Calculated properties

Within r2SCAN, BaSr (Pm-3m, no. 221) is found to have a cell volume (2 atoms) of 121.8 Å³. PdGeSe4 (P2/m) was studied in rev-vdW-DF2, where its cell volume (Z = 1) equals 132.9 Å³ and its volume per atom equals 22.14 Å³. hcp Pb (P63/mmc) was studied in PBE, where its cell volume equals 63.54 Å³, its number of atoms in the cell equals 2 and its volume per atom equals 31.77 Å³. In3N2Sb (I-4m2, no. 119) was studied in MACE-MPA-0 (machine-learned potential), where its cell volume equals 257.1 Å³ and its number of atoms in the cell equals 12. La3SmSi4O5N6 (P213) was studied in r2SCAN, where its cell volume (Z = 4) equals 1069 Å³ and its volume per atom equals 14.07 Å³. Within r2SCAN, Zr2NiZn3 (P63/mmc) is found to have a cell volume of 189.8 Å³, a number of atoms in the cell of 12 and a volume per atom of 15.82 Å³. Within HSE06, Al3As2Li5Si2 (I-4m2, no. 119) is found to have a cell volume (Z = 8) of 1668 Å³. Co2TaTe2 (Pbam, no. 55) was studied in r²SCAN+rVV10, where its cell volume equals 392.0 Å³, its number of atoms in the cell equals 20 and its volume per atom equals 19.60 Å³. Within HSE06+D3, Ga(NH2)F2 (Amm2) is found to have a cell volume (Z = 2) of 116.9 Å³. Within r2SCAN, Al3As3Ga4P4 (Imm2, no. 44) is found to have a cell volume (28 atoms) of 599.3 Å³. Within PBE+D3, Gd2O3 (Ia-3, no. 206) is found to have a cell volume of 1253 Å³ and a number of formula units Z of 16. AgPtZr4 (P4/mmm, no. 123) was studied in EAM (force field), where its cell volume equals 127.2 Å³, its number of formula units Z equals 1 and its volume per atom equals 21.19 Å³.